Simulation summary

tetragonal SrS2 in I4/mcm, tetragonal, P substituting for S (P_S); HSE06 (remark: further charges may be stable); transition level above valence band (0/-1): 0.55 eV; transition level below conduction band (0/-1): 1.80 eV
fibrous red P in P-1, Si on P's site, site 2i at 0.08 0.42 0.07; DD-RSH-CAM; transition level above valence band (+1/0): 0.99 eV; transition level below conduction band (+1/0): 1.51 eV; transition level above valence band (0/-1): 1.37 eV; transition level below conduction band (0/-1): 1.13 eV
monoclinic Cd3Se2S in Cc, monoclinic, interstitial S (S_i); HSE06; transition level above valence band (+1/0): 0.42 eV; transition level below conduction band (+1/0): 1.27 eV
wurtzite AlN, Zn substituting for Al neighboring Zr substituting for Al (Zn_Al–Zr_Al); r2SCAN (remark: at or just beyond a band edge in HSE06); transition level above valence band (-1/-2): 5.30 eV
PdGeO4 in C2/m, interstitial Pd; HSE06; transition level above valence band (+2/+1): 2.48 eV; transition level below conduction band (+2/+1): 0.63 eV
MgTeO4 in P2/c, C on O's site, site 4g at 0.28 0.4 0.07; HSE06; transition level above valence band (+2/+1): 0.08 eV; transition level below conduction band (+2/+1): 3.53 eV; transition level above valence band (+1/0): 2.17 eV; transition level below conduction band (+1/0): 1.45 eV; transition level above valence band (0/-2): 3.28 eV; transition level below conduction band (0/-2): 0.33 eV
orthorhombic BiSbSe3, Sn substituting for Bi (Sn_Bi); DD-RSH-CAM (remark: further charges may be stable); transition level above valence band (+1/-1): 0.47 eV; transition level below conduction band (+1/-1): 0.80 eV
beta-Li3PO4, Zn substituting for Li (Zn_Li), Wyckoff 4b, (x, y, z) = (0.25, 0.33, 0.5); r2SCAN with HSE06 band edges (remark: further charges may be stable); transition level above valence band (+1/-1): 6.12 eV; transition level below conduction band (+1/-1): 1.89 eV
monoclinic OsSbSe in P21/c, monoclinic, vacancy on the Sb sublattice (V_Sb); HSE06; transition level above valence band (0/-1): 0.73 eV; transition level below conduction band (0/-1): 1.06 eV; transition level above valence band (-1/-2): 1.13 eV; transition level below conduction band (-1/-2): 0.66 eV; transition level above valence band (-2/-3): 1.42 eV; transition level below conduction band (-2/-3): 0.37 eV
minrecordite CaZn(CO3)2, F substituting for O (F_O); r2SCAN with HSE06 band edges; transition level above valence band (+1/0): 3.76 eV; transition level below conduction band (+1/0): 2.42 eV; transition level above valence band (0/-1): 3.85 eV; transition level below conduction band (0/-1): 2.33 eV
amorphous aluminum-oxygen (40 at.% Al and 60 at.% O), N interstitial (N_i), site average; HSE06 (remark: this method failed its lab check; a learned potential made the glass); transition level above valence band (+1/0): 1.77 eV; transition level below conduction band (+1/0): 3.70 eV; transition level above valence band (0/-1): 2.80 eV; transition level below conduction band (0/-1): 2.66 eV; transition level above valence band (-1/-2): 3.27 eV; transition level below conduction band (-1/-2): 2.19 eV
amorphous gallium-oxygen (40 at.% Ga and 60 at.% O), N interstitial (N_i), site average; HSE06 (remark: this method failed its lab check; a learned potential made the glass; often metastable); transition level above valence band (-1/-2): 3.18 eV; transition level below conduction band (-1/-2): 0.57 eV